DFT results

Cu3Pt2Co3 [P4mm] / PBEsol / cell volume: 96.50 Å³ / number of atoms in the cell: 8 / volume per atom: 12.06 Å³
TlAuI2 [Pnnm] / HSE06 / cell volume (Z = 2): 367.9 Å³ / volume per atom: 45.99 Å³
claudetite (As2O3) / PET-MAD (a learned potential that was trained on r2SCAN), at its own relaxed structure and not DFT's / cell volume (Z = 4): 325.8 Å³
Zr3HfSe12 [Cm] / r2SCAN+D3(BJ) / cell volume: 763.9 Å³ / number of atoms in the cell: 32
PbZnCs2 [Cmcm] / HSE06 / cell volume (Z = 4): 743.2 Å³ / volume per atom: 46.45 Å³
InAlN2 [P3m1] / rSCAN / cell volume: 51.59 Å³ / number of atoms in the cell: 4
SrMnC2O6 [P2_1] / r2SCAN+U / cell volume: 941.6 Å³ / number of atoms in the cell: 80 / volume per atom: 11.77 Å³
AuCu3Ge4 [P2/m] / PBE / cell volume: 137.4 Å³ / number of atoms in the cell: 8
NbYP2 [R-3m] / r2SCAN / cell volume (hexagonal axes, 12 atoms): 227.6 Å³
VCo3Li2O8 [R-3m] / r2SCAN+U / cell volume (hexagonal axes): 385.1 Å³ / number of formula units Z: 3 / volume per atom: 9.170 Å³
Fe2Cu2La2Ba2O11 [P4mm] / r2SCAN+U / cell volume (Z = 1): 242.4 Å³
Pb3SnSe2Te2 [Cmmm] / PBEsol / cell volume: 487.2 Å³ / number of formula units Z: 2
ZnMg [P6_3/mmc] / MACE-MPA-0 (machine-learned potential) / cell volume: 217.9 Å³ / number of formula units Z: 6
Ba2B10O17 [P-1] / revTPSS (remark: it relaxed far from the starting structure) / cell volume (58 atoms): 639.7 Å³
Al6P5As [P-4m2] / r2SCAN / cell volume: 251.1 Å³ / number of atoms in the cell: 12
CuNdLi2OSe2 [P4/nmm] / r2SCAN+rVV10 / cell volume: 242.1 Å³ / number of formula units Z: 2